Calculated properties

Calculations on AcHgH2F8 [P-1, triclinic] with r²SCAN yield a hole mass along an axis tilted 9° from [110] of 3.6 m0 and a hole mass along an axis tilted 8° from [1−10] of 15 m0. Calculations on C16H14Cl2CuN4S2 [P21/c, monoclinic] with r2SCAN+rVV10 yield a hole effective mass along the b axis of 11 m0, a m_h* (15° from a) of 14 m0 and a hole effective mass m_h* at 15° from the (001) normal of 38 m0. Calculations on CaCoAs2O7 [P21/c, monoclinic] with r2SCAN+U yield a hole mass parallel to the c-axis of 7.7 m0 and a hole effective mass along the b axis of 21 m0. Calculations on Li3Mg2IrO6 [C2/m, monoclinic] with r²SCAN yield a hole effective mass along the b axis of 1.6 m0 and a m_h* (2° from a) of 4.4 m0. Calculations on Rb2SnIBr5 [I4mm] with r2SCAN+rVV10 yield a m* of holes parallel to the (001) plane of 2.0 m0 and a hole mass parallel to the c-axis of 0.74 m0. With r²SCAN, we obtain for YbAlAsO [Pmc21, orthorhombic] a hole mass parallel to the c-axis of 6.0 m0, a hole effective mass along the b axis of 10 m0 and a hole eff. mass (a direction) of 39 m0. With r2SCAN+rVV10, we obtain for hydrogen sulphide [Pbcm, orthorhombic] a hole mass parallel to the c-axis of 2.0 m0, a hole effective mass along the b axis of 2.8 m0 and a hole eff. mass (a direction) of 3.7 m0. Calculations on Ca3Cd3PdO8 [R-3m, rhombohedral] with r²SCAN yield a m* of holes parallel to the (001) plane of 1.4 m0 and a hole mass parallel to the c-axis of 1.9 m0. Calculations on CeCrN2H [P4/mmm, tetragonal] with r²SCAN yield a m* of holes parallel to the (001) plane of 4.1 m0. With r²SCAN, we obtain for Ag2O [Ibam] a hole mass parallel to the c-axis of 0.58 m0, a hole eff. mass (a direction) of 1.4 m0 and a hole effective mass along the b axis of 1.4 m0. With r2SCAN+rVV10, we obtain for C12H11NO2S [P-1, triclinic] a hole mass along an axis tilted 22° from [101] of 2.4 m0, an effective hole mass along a direction 12 degrees from the crystallographic b axis of 12 m0 and a hole mass along an axis tilted 13° from [10−1] of 26 m0. With r²SCAN, we obtain for dipotassium cyanurate [Cmcm, orthorhombic] a hole mass parallel to the c-axis of 5.0 m0, a hole eff. mass (a direction) of 15 m0 and a hole effective mass along the b axis of 20 m0. Calculations on pure-silica chabazite (silicon dioxide) [R-3m, rhombohedral] with r²SCAN yield a hole mass parallel to the c-axis of 38 m0. Calculations on Sr3Y2UP6 [C2/m, monoclinic] with r2SCAN+rVV10 yield a valence-band hole effective mass at an angle of 12° to the reciprocal axis a* of 0.81 m0, a m_h at 12° to [001] of 1.8 m0 and a hole effective mass along the b axis of 2.6 m0. With r²SCAN, we obtain for Ho2CrS4 [Pca21, orthorhombic] a hole effective mass along the b axis of 1.5 m0, a hole eff. mass (a direction) of 4.0 m0 and a hole mass parallel to the c-axis of 4.6 m0. With r²SCAN, we obtain for BaScS2F [P4/mmm, tetragonal] a m* of holes parallel to the (001) plane of 0.43 m0 and a hole mass parallel to the c-axis of 2.9 m0. Calculations on K2NaUBr8 [P2/m] with r2SCAN+U yield a hole mass along an axis tilted 2° from [10−1] of 3.2 m0 and a hole mass along an axis tilted 6° from [101] of 30 m0. Calculations on K4TlBr5 [I4/m, tetragonal] with r2SCAN+rVV10 yield a m* of holes parallel to the (001) plane of 22 m0 and a hole mass parallel to the c-axis of 0.32 m0. Calculations on TlMoBr5 [P-1] with r2SCAN+U+rVV10 yield an effective hole mass along a direction 14 degrees from the crystallographic b axis of 1.4 m0, a hole effective mass m_h* at 14° from the (001) normal of 3.2 m0 and a m_h* (17° from a) of 7.0 m0. Calculations on 39H-SiC [P3m1] with r²SCAN yield a m* of holes parallel to the (001) plane of 1.2 m0. As measured, SiC (6H, P63mc) has a hole mass of 0.66 m_e (in the basal plane). Calculations on Sc7BBr12 [R-3, rhombohedral] with r2SCAN+rVV10 yield a m* of holes parallel to the (001) plane of 15 m0 and a hole mass parallel to the c-axis of 1.4 m0. Calculations on MgVF6 [C2/m, monoclinic] with r2SCAN+U yield a hole eff. mass (a direction) of 12 m0 and a hole effective mass along the b axis of 35 m0. With r2SCAN+rVV10, we obtain for Pb4SeBr6 [Imm2, orthorhombic] a hole effective mass along the b axis of 4.2 m0, a hole eff. mass (a direction) of 5.0 m0 and a hole mass parallel to the c-axis of 7.9 m0. With r²SCAN, we obtain for ThSiO4 [I41/amd] a m* of holes parallel to the (001) plane of 1.1 m0 and a hole mass parallel to the c-axis of 3.7 m0. With r2SCAN+rVV10, we obtain for Cs4CuP2Cl12 [C2/m, monoclinic] a hole effective mass along the b axis of 1.7 m0, a hole effective mass m_h* at 18° from the (001) normal of 4.1 m0 and a m_h* (18° from a) of 20 m0. With r²SCAN, we obtain for Na2LiCuO2 [P42/mnm] a m* of holes parallel to the (001) plane of 5.8 m0 and a hole mass parallel to the c-axis of 4.6 m0. Calculations on NiPdF5 [P-1] with r2SCAN+U yield a m*_h (∥ [11−1]) of 0.28 m0 and a m*_h (∥ [1−10]) of 31 m0. With r²SCAN, we obtain for AgCu2MgO2(SeO4)2 [P1, triclinic] a hole mass along an axis tilted 2° from [110] of 1.8 m0, a hole mass along an axis tilted 18° from [1−10] of 12 m0 and a hole effective mass m_h* at 18° from the (001) normal of 35 m0. With r²SCAN, we obtain for Ba2HfF8 [Pnma] a hole mass parallel to the c-axis of 33 m0 and a hole effective mass along the b axis of 34 m0. Calculations on ZnInON [Pmc21, orthorhombic] with r²SCAN yield a hole mass parallel to the c-axis of 0.83 m0, a hole eff. mass (a direction) of 3.3 m0 and a hole effective mass along the b axis of 3.8 m0. Calculations on MgHgSe2 [Cm, monoclinic] with r2SCAN+rVV10 yield a hole effective mass along the b axis of 0.30 m0, a hole effective mass m_h* at 20° from the (001) normal of 1.3 m0 and a hole mass along an axis tilted 5° from [10−1] of 4.1 m0. Calculations on Li3In3RhO8 [R-3m, rhombohedral] with r²SCAN yield a m* of holes parallel to the (001) plane of 6.3 m0 and a hole mass parallel to the c-axis of 27 m0.